With r2SCAN meta-GGA, we obtain for DyTmO2(CN2) in P3m1 a volume of 13.5 Å³/atom.